DFT results

Formula & Method & Interface energy [J/m²] \\
\hline
Gd$_{3}$Si$_{5}$/Si(001) stack, with Be segregation & r2SCAN & 1.06 \\
Yb/InGaAs$_{2}$(110) stack & r2SCAN & -2.96 \\
Hf/CdZnTe$_{2}$(110) stack & r2SCAN & 0.19 \\
TaC/Si(111) stack & r2SCAN & 1.21 \\
ScNiSi/6H-SiC(0001) stack & r2SCAN & 1.79 \\
TaSi$_{2}$/Si(110) stack, with Er segregation & r2SCAN & 1.18 \\
NiSi/GaP(001) stack & r2SCAN & 1.32 \\
Pt$_{5}$Ga$_{3}$/InP(110) stack & r2SCAN & 0.44 \\
ErSi/AlSb(110) stack & r2SCAN & 0.49 \\
Ta$_{2}$AlC/Si(111) stack & r2SCAN & 1.26 \\
ScNi$_{2}$/α-Ga$_{2}$O$_{3}$(0001) stack & r2SCAN & -3.10 \\
TiCo$_{2}$/ZnO(10$\bar{1}$0) stack & r2SCAN & -0.44 \\
Ti3Au on Si(001) & r2SCAN & 0.09 \\
La$_{3}$Sn$_{7}$/AlSb(110) stack & r2SCAN & 0.21 \\
Pt$_{3}$Pb/SiGe(001) stack & r2SCAN & -1.83 \\
NiSb/SiGe(001) stack & r2SCAN & 0.75 \\
RuAl/Ga$_{2}$AsP(001) stack & r2SCAN & 1.03 \\
RhSn/GaAs(110) stack & r2SCAN & 0.93 \\
Pt3Si on AlGaN2(000-1) & r2SCAN & 1.24 \\
Ti$_{2}$AlC/c-BN(001) stack & r2SCAN & 1.04 \\
Sc$_{5}$Si$_{3}$/Si(110) stack, with H segregation & r2SCAN & 0.59 \\
TiSi$_{2}$/InGaAs$_{2}$(110) stack & r2SCAN & 1.34 \\
Al/AlGaAs$_{2}$(001) stack & r2SCAN & 0.79 \\
VSb$_{2}$/AlN(0001) stack & r2SCAN & 2.03 \\